r²SCAN+rVV10 run on orthorhombic ZnCd2Te2Se (Cmc21), T = 300 K finished: cubic force at classical thermal amplitudes (% of harmonic) = 23, four-phonon share of heat-carrying phonon scattering in per cent = 21, 100 × κ_C/(κ_P + κ_C) = 3
r²SCAN run on cubic Sn7Ru3 (Im-3m), T = 600 K finished: cubic force at classical thermal amplitudes (% of harmonic) = 25, four-phonon share of heat-carrying phonon scattering in per cent = 7, 100 × κ_C/(κ_P + κ_C) = 15
r²SCAN run on tetragonal SbBO4 (I41/amd), T = 300 K finished: cubic force at classical thermal amplitudes (% of harmonic) = 10, four-phonon share of heat-carrying phonon scattering in per cent = 3, 100 × κ_C/(κ_P + κ_C) = 2
r²SCAN run on orthorhombic WNbCa2N5 (Cmc21), T = 600 K finished: cubic force at classical thermal amplitudes (% of harmonic) = 21, four-phonon share of heat-carrying phonon scattering in per cent = 8, 100 × κ_C/(κ_P + κ_C) = 22
r²SCAN run on orthorhombic barium indium oxide (Ba2In2O5) (Ima2), T = 300 K finished: cubic force at classical thermal amplitudes (% of harmonic) = 20, four-phonon share of heat-carrying phonon scattering in per cent = 8, 100 × κ_C/(κ_P + κ_C) = 13
r²SCAN run on tetragonal CdMgS2 (P-4m2), T = 300 K finished: cubic force at classical thermal amplitudes (% of harmonic) = 22, four-phonon share of heat-carrying phonon scattering in per cent = 15, 100 × κ_C/(κ_P + κ_C) = 1
r²SCAN run on GaTi2C MAX phase, T = 600 K finished: cubic force at classical thermal amplitudes (% of harmonic) = 18, four-phonon share of heat-carrying phonon scattering in per cent = 11, 100 × κ_C/(κ_P + κ_C) = 1
r²SCAN+rVV10 run on BaAu2SiS4 (I222), at 300 K finished: cubic force at classical thermal amplitudes (% of harmonic) = 19, four-phonon share of heat-carrying phonon scattering in per cent = 13, 100 × κ_C/(κ_P + κ_C) = 4
r²SCAN run on 4H-AlN (P63mc), at 300 K finished: cubic force at classical thermal amplitudes (% of harmonic) = 12, four-phonon share of heat-carrying phonon scattering in per cent = 2, 100 × κ_C/(κ_P + κ_C) = 0.00
r²SCAN run on tetragonal ZnCdMg14O16 (P4/mmm), T = 600 K finished: cubic force at classical thermal amplitudes (% of harmonic) = 17, four-phonon share of heat-carrying phonon scattering in per cent = 9
r²SCAN run on tetragonal MnBaPF (P4/nmm), T = 300 K finished: cubic force at classical thermal amplitudes (% of harmonic) = 20, four-phonon share of heat-carrying phonon scattering in per cent = 6, 100 × κ_C/(κ_P + κ_C) = 1
r²SCAN run on cubic GaIrTiMg (F-43m), T = 600 K finished: cubic force at classical thermal amplitudes (% of harmonic) = 22, four-phonon share of heat-carrying phonon scattering in per cent = 25, 100 × κ_C/(κ_P + κ_C) = 16
r²SCAN run on rhombohedral manganese(II) carbodiimide (MnCN2) (R-3m), T = 600 K finished: cubic force at classical thermal amplitudes (% of harmonic) = 23, four-phonon share of heat-carrying phonon scattering in per cent = 32, 100 × κ_C/(κ_P + κ_C) = 15